According to DFT (r2SCAN), the (100) Y₂PdAl₈ surface (P4/mmm) (top layer Y₂PdAl₃, then 5 Al) has a work function of 3.6 eV.